First-principles data

ZrMoSn2S8 (C2/m), -1.2% uniaxial strain along [100]
functional: DFT-r2SCAN
lattice parameter a: 12.47 Å
b: 7.450 Å
unit-cell edge length c: 7.130 Å
mass per unit volume: 4.074 g/cm³
average nearest-neighbour interatomic distance: 2.488 Å
smallest first-neighbour distance of molybdenum: 2.417 Å

V6MnCo (Cmmm), at 2.5 GPa
functional: DFT-r2SCAN
cell volume per atom: 12.1 Å3/atom

triclinic MgZnNiMnTi4O12 (P1, triclinic)
functional: r2SCAN+U
stiffness coefficient c24: 8.3 GPa
stiffness coefficient c25: 1.4 GPa
stiffness coefficient c26: -0.5 GPa
stiffness coefficient c34: -17.4 GPa
stiffness coefficient c35: -2.3 GPa
stiffness coefficient c36: -1.5 GPa

Y6MoO12 (R-3)
functional: GW (G0W0 from r2SCAN)
calculated lowest direct bandgap: 4.36 eV
Z_VBM: 0.77
Z(CBM): 0.76
calculated band gap with SOC: 4.29 eV
calculated lowest direct energy gap with spin–orbit effects: 4.34 eV

orthorhombic ordered Mg0.75Hg0.25S (Pmn21, orthorhombic), S(i) center
functional: r2SCAN with HSE06 band edges
remark: further charges may be stable
PL band width W(300 K) for hole capture by the -2 state: 0.44 eV

(10-12) hexagonal SrBe3O4 surface (P-62c, hexagonal)
functional: DFT-r2SCAN
surface energy: 1.39 J/m²

Sr-terminated SrZrO3(010)/Au(111) interface
functional: r2SCAN+rVV10
remark: this method failed a lab check: a work of adhesion's change between two substrates
work of separation: 0.80 J/m²
W_adh (upper limit 2 × metal surface energy): 0.80 J/m²
equilibrium wetting angle θ_eq: 110 degrees

HfNbRu2 (Pmma), 99Ru Mössbauer spectrum
functional: DFT-r2SCAN
average isomer shift relative to Ru metal: -0.04 mm/s